We ran DFT-r2SCAN on Zn$_2$MoO$_5$ (Pna2$_1$) and found that its cell volume is 433.3 Å³ and its number of atoms in the cell is 32.
When MgPt$_2$Au (P4/nmm) is calculated with DFT-r2SCAN, the cell volume (8 atoms) is 127.1 Å³ and the volume per atom is 15.89 Å³.
We ran DFT-r2SCAN on Ti$_2$NbAs$_3$ (P6$_3$/mmc) and found that its cell volume is 212.5 Å³, its number of atoms in the cell is 12 and its volume per atom is 17.71 Å³.
When W is calculated with DFT-HSE06, the cell volume (2 atoms) is 31.59 Å³.
When VNi2Al (Fm-3m) is calculated with DFT-PBEsol, the cell volume is 188.4 Å³ and the number of atoms in the cell is 16.
We ran PET-OMat-S (machine-learned potential) on Al$_2$Tl$_2$SSe$_3$ (P3m1) and found that its cell volume is 188.6 Å³ and its number of formula units Z is 1.
We ran DFT-PBE on WGeSi (Cmcm) and found that its cell volume (12 atoms) is 174.6 Å³.
When SrY$_2$O$_4$ (Fd$\bar{3}$m) is calculated with r²SCAN+rVV10, the cell volume (56 atoms) is 927.6 Å³.
When Nb$_3$IrPt$_2$ (P4/mmm) is calculated with vdW-DF2, the cell volume is 105.3 Å³ and the number of formula units Z is 1.
We ran PET-OMat-S (machine-learned potential) on Pb3ZnSeTe3 (P3m1) and found that its cell volume (Z = 1) is 321.1 Å³.
We ran SevenNet-0 (machine-learned potential) on Cs$_2$BaCdAs$_2$ (I4mm) (remark: doubtful: it relaxed to a cell whose proportions differ from the given one's by over 8%) and found that its cell volume is 1911 Å³ and its number of formula units Z is 8.
When rhombohedral Bi$_2$Se$_3$ is calculated with PBE+D3, the cell volume (hexagonal axes, 15 atoms) is 436.4 Å³.
We ran DFT-r2SCAN on MgPdAu$_6$ (I4/mmm) and found that its cell volume is 272.5 Å³ and its number of atoms in the cell is 16.
When Cu3BiP2Cl2 (Fmm2) is calculated with PET-OMAD-S (machine-learned potential), the cell volume is 628.2 Å³ and the number of atoms in the cell is 32.
When GeO$_2$ (C2/m) is calculated with DFT-HSE06, the cell volume (30 atoms) is 286.2 Å³.
We ran PET-OMAD-S (machine-learned potential) on MgCd$_2$Te$_3$ (P$\bar{3}$m1) and found that its cell volume is 159.6 Å³, its number of formula units Z is 1 and its volume per atom is 26.60 Å³.
When β′-CdAg is calculated with DFT-PBE, the cell volume (2 atoms) is 38.56 Å³.
When ZnSnN$_2$ (Pmc2$_1$) is calculated with DFT-r2SCAN, the cell volume (8 atoms) is 107.5 Å³ and the volume per atom is 13.44 Å³.
When Cu2P (Fm-3m) is calculated with MACE-MPA-0 (machine-learned potential), the cell volume is 167.9 Å³ and the number of atoms in the cell is 12.
We ran DFT-r2SCAN on CeSi$_2$P$_6$ (Cmc2$_1$) and found that its cell volume (Z = 16) is 2979 Å³.
We ran PET-OMat-S (machine-learned potential) on MnFePd$_2$Ni$_4$ (Pmm2) and found that its cell volume is 99.19 Å³ and its number of formula units Z is 1.
We ran r²SCAN+rVV10 on CuCoCr2Te6 (P3m1) and found that its cell volume (Z = 4) is 975.2 Å³.
We ran r²SCAN+rVV10 on YScTe$_6$ (Pmmn) and found that its cell volume (16 atoms) is 465.0 Å³ and its volume per atom is 29.06 Å³.
We ran DFT-PBEsol on PtGaGe (F$\bar{4}$3m) and found that its cell volume is 211.1 Å³ and its number of atoms in the cell is 12.